compound; symmetry; method; result
Sc₆Te₃S₂; C2, monoclinic; r2SCAN; unit cell volume (22 atoms) 516.2 Å³
Ba₅CAs₂; C2, monoclinic; r2SCAN; "unit-cell volume 5059 Å³; number of formula units Z 16; volume per atom 39.52 Å³"
NbW₃S₄Se₄; P3m1, trigonal; PBE+D3(BJ); unit-cell volume (Z = 1) 225.8 Å³
MnPd₂Li; Fm-3m, cubic; MACE-MPA-0 (machine-learned potential); unit cell volume (16 atoms) 229.8 Å³